crystal & space group & method & result \\
\hline
Bi2Sn2Se5 & P-3m1 & r²SCAN & shear modulus 17 GPa; Young's modulus 43 GPa \\
ZnCu$_{4}$P$_{10}$ & R3m, #160 & the study of doping limits (r2SCAN, against HSE06's band edges) & p-type doping limit above the valence-band top 0.09 eV \\
Cr$_{2}$CeTlO$_{8}$ & C2/m, #12 & r2SCAN+U & distance to the next valence band of its spin 2.48 eV; distance to the valence top of the other spin 2.48 eV \\
Cu$_{3}$Li & R-3m, #166 & PET-OMat-S (machine-learned potential) & volume 11.9 Å³ per atom \\
CaYIr & F-43m & r²SCAN & states at the Fermi level 0.093 per eV per atom \\
Nb4C3N & P4/mmm & HSE06 & density of states within about 0.2 eV of the Fermi level 0.328 states/eV per atom \\
NiCoLaAs$_{2}$ & P4/nmm, #129 & r²SCAN & mean Bader charge (La) 1.55 e; mean Bader charge (Co) -0.03 e; mean Bader charge (Ni) -0.17 e; mean Bader charge (As) -0.67 e \\
Cs2Tl3OsO6 & C2/m & r²SCAN & nearest neighbours (Os–O) 1.87 Å; nearest neighbours (Tl–O) 2.42 Å; nearest neighbours (Cs–O) 2.93 Å \\